Calculated properties

Q: What does PBEsol give for In2Ga4NP4As (P1) (+1% biaxial strain in the (100) plane, other dimensions held)?
A: The strain energy is 2.405 meV per atom and the average in-plane stress (tensile positive) is 1.856 GPa.

Task: estimate the r2SCAN result for CdMn3S4 (P-43m).
Answer: density ρ 3.76 g/cm³, decomposition energy (negative if stable) 13 meV per atom and cohesive energy of the solid 3.85 eV per atom

Q: What does HSE06 give for Rb2CuScBr6 (Fm-3m)?
A: The calculated direct gap E_g^dir is 3.58 eV and the calculated E_g (with SOC) is 3.47 eV.

Task: estimate the r2SCAN result for hP12-WB2.
Answer: real permittivity ε′ at 633 nm -5.4 and imaginary part of the dielectric function at 633 nm 14

Task: estimate the PBEsol+DMFT result for TaCoIr2 (I-4m2).
Answer: maximum long-time d-shell magnetic moment in the paramagnetic phase 0.245 μ_B, maximum instantaneous local moment of a d shell 1.503 μ_B and quasiparticle mass renormalisation 1.204

Task: estimate the r2SCAN+rVV10 result for Cs5Ag5ZnAs4 (P2/m).
Answer: calculated VBM–CBM gap 1.7 eV

Q: What does r2SCAN+rVV10 give for C12H26N6O8 (P-1)?
A: The K_0 is 26 GPa.

Task: estimate the HSE06 result for a Ga_{Sn}-Y_{Sn} pair in α-SnO (P4/nmm) (remark: shallow levels aren't counted).
Answer: most positive stable charge state 2 e and minimum stable defect charge q 0 e

Task: estimate the MACE-MPA-0 (machine-learned potential) result for Rh6GaSn (Cmmm).
Answer: V/N 15 Å³ per atom

Task: estimate the r2SCAN+rVV10 shifted to the HSE06 gap result for C18H20N8NiO2 (P-1).
Answer: long-wavelength refractive index 1.73, ε_∞ 3.00, refractive index at 589 nm 1.76, optical birefringence (λ → ∞) 0.241, birefringence at a wavelength of 589 nm 0.264 and V_d 32

Task: estimate the r2SCAN result for La2Sn5 (Cmmm).
Answer: partial DOS of La 5d states at E_F per eV and La atom 0.33, partial DOS of La 4f states at E_F per eV and La atom 0.11, partial DOS of Sn 5s states at E_F per eV and Sn atom 0.039 and partial DOS of Sn 5p states at E_F per eV and Sn atom 0.28

Task: estimate the HSE06 result for RuC4O4 (Ibam).
Answer: calculated direct gap E_g^dir 3.14 eV and calculated E_g (with SOC) 3.11 eV

Q: What does r2SCAN give for Cu2AgIn (Imm2)?
A: The V/N is 15 Å³ per atom.

Q: What does r2SCAN give for KPdSn (C2/m)?
A: The real permittivity ε′ at 633 nm is -2.6 and the imaginary part of the dielectric function at 633 nm is 13.

Q: What does r2SCAN shifted to the HSE06 gap give for hexagonal Tb(OH)3?
A: The long-wavelength refractive index is 1.74, the ε_∞ is 3.02, the refractive index at 589 nm is 1.76, the optical birefringence (λ → ∞) is 0.021, the birefringence at a wavelength of 589 nm is 0.024 and the V_d is 61.

Task: estimate the r2SCAN result for Ca4MgAl2Si3O14 (P1).
Answer: electron effective mass at 3° from the normal to the bc plane 0.54 m0 and electron effective mass perpendicular to that direction 0.47 m0

Q: What does LDA give for SrAg2GeO4 (I222) (remark: doubtful: it includes the strain energy of another functional's geometry)?
A: The E_form is -1.6 eV per atom.

Task: estimate the r2SCAN result for La5InSn3 (P6_3/mcm).
Answer: shortest La–In bond length 3.28 Å, shortest La–Sn bond length 3.31 Å and shortest La–La bond length 3.45 Å

Q: What does r2SCAN+rVV10 give for Ca5Sb2Te2 (Cmce) (at 600 K)?
A: The phonon thermal conductivity (κ_ph) is 0.62 W/m-K, the lattice contribution to thermal conductivity in the isotopically pure limit is 0.62 W/m-K, the phonon thermal conductivity for a grain size of 100 nm is 0.56 W/m-K, the thermal diffusivity due to phonons is 0.47 mm²/s, the constant-volume volumetric heat capacity ρc_v is 1.32 MJ/(m³ K) and the mode-heat-capacity-weighted average anharmonic linewidth as a percentage of frequency is 6.8.

Q: What does r2SCAN give for Y6Zn5Ga (Cmmm)?
A: The partial DOS of Y 4d states at E_F per eV and Y atom is 1.35, the partial DOS of Zn 3d states at E_F per eV and Zn atom is 0.023, the partial DOS of Ga 4s states at E_F per eV and Ga atom is 0.026 and the partial DOS of Ga 4p states at E_F per eV and Ga atom is 0.34.

Task: estimate the HSE06 result for BeB2 (F-43m).
Answer: V/N 7 Å³ per atom

Q: What does r2SCAN give for Y3Mg3AgGa2 (P-62m)?
A: The real permittivity ε′ at 633 nm is -2.5 and the imaginary part of the dielectric function at 633 nm is 22.

Q: What does SevenNet-l3i5 (machine-learned potential) give for TlBiF4 (R-3m)?
A: The lowest zone-center optical phonon frequency (negative if imaginary) is -76.64 cm^-1.

Task: estimate the r2SCAN+rVV10 result for the (210) facet of Po (Pm-3m) (terminated by a half-occupied layer of Po, with Po beneath).
Answer: average surface stress (f_xx + f_yy)/2 (positive in tension) 0.6 N/m

Q: What does r2SCAN give for V3MoMn2 (P4/mmm)?
A: The volume-specific absorption cross-section σ_abs/V of a small sphere in H₂O (400–700 nm) is 10 μm²/μm³ and the volume-specific absorption cross-section σ_abs/V of a small sphere in H₂O (700–1350 nm) is 3.5 μm²/μm³.

Task: estimate the r2SCAN result for MgRhCu2 (F-43m).
Answer: volume-specific absorption cross-section σ_abs/V of a small sphere in H₂O (400–700 nm) 20 μm²/μm³ and volume-specific absorption cross-section σ_abs/V of a small sphere in H₂O (700–1350 nm) 5.1 μm²/μm³

Task: estimate the r2SCAN result for KAsO2NH (R-3).
Answer: E_form -1.1 eV per atom

Task: estimate the r2SCAN result for Y2RuZn6 (P-3m1).
Answer: K_0 95 GPa

Task: estimate the r2SCAN result for MgPdAuGa (F-43m).
Answer: unscreened Drude ħω_p 8.03 eV, lowest-energy plasmon 2.24 eV, transparency bandwidth above the plasmon resonance 0.00 eV, LSPR quality factor −ε′/ε″ (λ = 633 nm) 2.9, total solar absorptance of an opaque surface 25 % and T_vis of a 10 nm film 61 %

Q: What does r2SCAN give for La2YNi2 (Cmmm) (remark: metallic, and in good metals electrons carry most of the heat)?
A: The electronic thermal conductivity κ_e at 300 K estimated using the Wiedemann-Franz law is 12 W/m-K, the K/μ is 3.74, the longitudinal acoustic velocity is 3.36 km s⁻¹, the transverse speed of sound is 1.49 km s⁻¹, the mean acoustic wave velocity is 1.68 km s⁻¹, the Debye temperature is 171 K and the glass limit of κ_lat is 0.41 W/m-K.

Task: estimate the HSE06 result for the tetragonal AlGaAs2(100) [zincblende (110)]/cubic AlP(110) heterointerface (remark: not checked against measurements).
Answer: valence band lineup (AlGaAs2 measured from AlP) 0.88 eV and conduction band lineup (AlGaAs2 measured from AlP) 0.39 eV

Task: estimate the r2SCAN result for NbZnAl2 (P4/mmm).
Answer: 4d orbital population per Nb atom (occupied states) 4.9, centroid of the occupied Nb 4d PDOS (E_F = 0) -2.85 eV, 3d orbital population per Zn atom (occupied states) 9.9, centroid of the occupied Zn 3d PDOS (E_F = 0) -8.19 eV, 3p orbital population per Al atom (occupied states) 2.3 and centroid of the occupied Al 3p PDOS (E_F = 0) -4.38 eV